{"formula": "Co₃GaAl₂", "sg": "I4/mmm, No. 139", "case": "I4/mmm-type order, 56% pairs of dissimilar atoms", "xc": "PBEsol", "mean atomic volume [Å3/atom]": 11}
{"formula": "C₉H₇BrN₂O", "sg": "P2₁/c, No. 14", "xc": "r2SCAN+rVV10", "mean net atomic charge of C from Bader analysis [e]": 0.36, "mean net atomic charge of H from Bader analysis [e]": 0.08, "mean net atomic charge of O from Bader analysis [e]": -1.19, "mean net atomic charge of N from Bader analysis [e]": -1.27, "mean net atomic charge of Br from Bader analysis [e]": -0.06}